r2SCAN+rVV10 run on RbSnSb (R3m, #160) finished: electric field gradient (EFG) Vzz at rubidium nuclei = -3.58 ×10²¹ V/m², Rb-site field-gradient asymmetry parameter = 0.00, size of the Rb NMR quadrupolar coupling CQ = 11.5 MHz, highest zero-field quadrupole resonance frequency of the Rb nuclei = 5.77 MHz, electric field gradient (EFG) Vzz at tin nuclei = -15.5 ×10²¹ V/m², Sn-site field-gradient asymmetry parameter = 0.00
AM05 run on Ga5N2P2As (R3m, #160) finished: DOS near EF (about ±0.2 eV) = 0.056 states/eV per atom
DFT-r2SCAN run on La10Ge3Bi3 (P-62m) finished: local magnetic moment on Ge = -0.09 μB, local magnetic moment on Bi = -0.03 μB
DFT-r2SCAN run on IrTa(PO4)3 (P1, #1) finished: average partial charge on iridium by Bader partitioning = 2.06 e, average partial charge on tantalum by Bader partitioning = 3.17 e, average partial charge on phosphorus by Bader partitioning = 3.91 e, average partial charge on oxygen by Bader partitioning = -1.41 e
GW (G₀W₀@r2SCAN) run on CaAg2O4 (I41/a, #88) finished: calculated direct gap Eg^dir = 2.55 eV, VBM quasiparticle weight Z = 0.68, CBM quasiparticle weight Z = 0.72, calculated band gap with SOC = 2.42 eV, calculated lowest direct bandgap including spin-orbit interaction = 2.51 eV
PET-OMat-S (machine-learned potential) run on Ga3Al2BN6 (P3m1, #156) finished: ΔHf = -0.76 eV atom⁻¹
DFT-r2SCAN run on K3NaTc2O8 (C2/m, #12) finished: ΔHf = -1.83 eV atom⁻¹
DFT-r2SCAN run on tellurium dioxide (TeO2) (C2, #5) finished: vibrational free energy at 50 K = 61 meV/atom, vibrational free energy at 100 K = 58 meV/atom, vibrational free energy at 200 K = 45 meV/atom, vibrational free energy at 298 K = 23 meV/atom, vibrational free energy at 600 K = -80 meV/atom, vibrational free energy at 1000 K = -271 meV/atom